{"formula": "ZrS3", "sg": "Cmcm", "case": "+1% uniaxial strain along [001]", "xc": "HSE06+D3", "longest distance from Zr to its first shell of neighbours [Å]": 2.711, "mean transverse strain [%]": -0.242}